Calculated properties

| compound | symmetry | functional | remark | result |
|---|---|---|---|---|
| ScPd₆Bi | P4/mmm | r²SCAN | metallic, and in good metals electrons carry most of the heat | bulk-to-shear modulus ratio 2.65; vl 4.49 km/s; transverse sound velocity 2.25 km/s; Debye-averaged speed of sound 2.52 km/s; characteristic Debye temperature Θ 296 K; κph,min 0.77 W/mK |
| In₅N₃As₂ | C2 | r²SCAN | - | crystal density 6.418 g cm⁻³; ⟨dNN⟩ 2.272 Å; length of lattice vector a 11.95 Å; cell length b 5.445 Å; c 8.489 Å; conventional unit-cell parameter β 134.2 deg |
| CdSb₂S₄ | R3̄m | HSE06+D3 | - | average volume per atom 23.2 Å3/atom |
| P63/mmc ZrNi3(10-10) on Pm-3m VTc(110) | - | r2SCAN+rVV10 | - | work of separation W_sep 4.89 J m-2; minimum atom–atom distance between film and substrate 2.24 Å; work function of ZrNi₃ minus that of VTc 0.17 eV |